First-principles data

1. hexagonal MgB2(10-11) deposited on TiO2(100) [P4_2/mnm]: r2SCAN+rVV10 (remark: this method failed a lab check: work of separation) ideal work of separation 1.51 J/m2
2. Ag2HgGeS4 in Pc: Boltzmann equation in r2SCAN mean ratio of phonon line width to phonon frequency at 300 K (DFT-BTE, r2SCAN) 8.77 %
3. Hf2ZrN in Cmmm, B substituting for N, 1 in 9: DFT (PBEsol) density of states within about 0.4 eV of the Fermi energy 0.604 states/eV per atom
4. BeNd2BaO5 in P2_1/c, no. 14: r2SCAN meta-GGA (remark: 4f levels left out) E above hull 0.0 meV per atom, theoretical density 7.05 g/cm3
5. rock-salt TaC in Fm-3m, no. 225, under biaxial strain of -1% in the (110) plane: DFT (PBEsol) density of states within about 0.2 eV of the Fermi energy 0.304 states/eV per atom, average vF 9.649 10⁵ m/s, E(ε) − E(0) 4.534 meV per atom, mean biaxial stress (tension positive) -6.963 GPa
6. VAlO4 in I-4, no. 82, Mg_Al: r2SCAN with HSE06 band edges (remark: further charges may be stable) ZPL energy for electron capture by the 0 charge state 3.27 eV, Franck-Condon shift dFC for capture of an electron by a center of charge 0 0.94 eV, average phonon energy ⟨ħω⟩ for electron trapping at a defect of charge 0 89 meV, configuration-coordinate crossing-point barrier for electron capture by the 0 charge state 1.43 eV, PL peak position for radiative electron capture by the 0 charge state 2.32 eV, photoluminescence linewidth at 300 K for recombination of a conduction-band electron with the defect in charge state 0 0.70 eV
7. Sn2HgMgAs4 in I-4, no. 82, conduction electrons: HSE06 + spin-orbit coupling peak thermoelectric power factor per relaxation time at 900 K for a thermopower magnitude of 100 μV/K or more 3.8 ×10¹⁰ W/(m K² s)
8. Al2In4AsPSb4 in C2, no. 5: r2SCAN meta-GGA mh* (harmonic average over directions) 0.095 mₑ, highest Γ-point phonon frequency of the simulation cell 341.0 cm-1, enthalpy of mixing ΔH_mix from the Imm2 end members In2AlPSb2 and In2AlAsSb2 -0.614 meV per atom
9. BiBa6S2I3 in C2/m, no. 12: r2SCAN+rVV10 volume per atom 39.4 Å³/atom
10. CsCaCo2Cl8 in P-1: r2SCAN+U+rVV10 E above hull 78 meV per atom, theoretical density 2.92 g/cm3
11. Al3Zn2Ba2 in C2/m, no. 12: r2SCAN meta-GGA enthalpy of formation -0.23 eV per atom
12. KTaBr3Cl3 in R3m: r2SCAN+rVV10 Ta quadrupolar coupling constant CQ (absolute value) 28.2 MHz, position of the highest-frequency peak in the tantalum NQR spectrum 6.05 MHz, zz component of the Br electric-field-gradient tensor in its principal axis system 18.8 ×10²¹ V/m², electric field gradient asymmetry η at the bromine nucleus 0.41, Br quadrupolar coupling constant CQ (absolute value) 140 MHz, position of the highest-frequency peak in the bromine NQR spectrum 72.2 MHz